First-principles data

- iodide sodalite (Na4Al3Si3O12I): DFT-r2SCAN static dielectric constant 5.2
- O3 Si1 Sr1 (Pm-3m, #221): DFT-r2SCAN electron band mass 0.34 m_0
- B1 Sn3 V2 Zr3 (P6_3/mcm, #193): a learned potential, quasi-harmonic to first order, on a structure that the potential relaxed and DFT didn't MLIP-predicted CLTE at T = 300 K, averaged over the three axes 8.4 10⁻⁶/K, mean linear thermal expansion coefficient from 300 to 1000 K predicted by a machine-learning potential 8.9 10⁻⁶/K, average Grüneisen parameter at 300 K from a machine-learning potential 1.60, thermal pressure coefficient αK_T at 300 K (MLIP) 3.33 MPa/K, α_a(300 K) from a machine-learned interatomic potential 8.2 10⁻⁶/K, α_b (300 K, MLIP) 8.2 10⁻⁶/K
- ilmenite-type MgGeO3 (R-3, #148), pressurized to 8 GPa: BLYP hole effective mass m_h* harmonically averaged over directions 1.995 m_0
- Ga3 In1 S2 Se2 (P3m1, #156), start: r²SCAN: GW (G0W0@r2SCAN) theoretical bandgap energy 2.09 eV
- C2 Gd1 Ru6 Sn1 (Fm-3m, #225): DFT-r2SCAN largest atom-resolved magnetic moment 7.01 μ_B, J_s 0.59 T, magnitude of the spin polarisation of the Fermi-level density of states 5 %, FM stabilisation energy against the most favourable competing order 4 meV per magnetic atom
- β-Li3Sb: HSEsol magnetic moment per atom 0.00 μ_B/atom
- SrBiMn2O6 (P21/m): r2SCAN+U largest atom-resolved magnetic moment 3.15 μ_B, J_s 0.71 T, magnitude of the spin polarisation of the Fermi-level density of states 100 %, FM stabilisation energy against the most favourable competing order 26 meV per magnetic atom
- ScOs2Sb (Fm-3m): DFT-r2SCAN ρ 14.01 g/cm3, E_compound − E_competing phases 351 meV/atom, atomization energy per atom 5.91 eV atom⁻¹, Fermi-level density of states 0.01 per eV per atom
- Co1 Ga1 Pt2 (P4/mmm, #123): DFT-r2SCAN rigidity modulus 68 GPa, Young's modulus (Y) 184 GPa
- Cs2Po (Fm-3m): r2SCAN+rVV10 ρ 4.27 g/cm3, E_compound − E_competing phases 25 meV/atom, atomization energy per atom 2.44 eV atom⁻¹
- As1 Ga1 Mn3 (P4/nmm, #129): DFT-r2SCAN ΔH_f -0.30 eV atom⁻¹
- Cs1 F3 Mg1 (Pm-3m, #221): DFT-HSE06 (remark: without LO-TO splitting) highest phonon wavenumber at q = 0 (without LO–TO splitting) 298 cm^-1
- Al3 Cu1 (Pm-3m, #221): PET-OMAD-S (machine-learned potential) ΔH_f -0.03 eV atom⁻¹
- Lu3 P3 S1 Zn1 (R3m, #160): r2SCAN+rVV10 ρ 7.20 g/cm3, E_compound − E_competing phases 7 meV/atom, atomization energy per atom 5.24 eV atom⁻¹
- Hg1 Mo1 O4 (C2/c, #15): DFT-r2SCAN (remark: without LO-TO splitting) highest phonon wavenumber at q = 0 (without LO–TO splitting) 932 cm^-1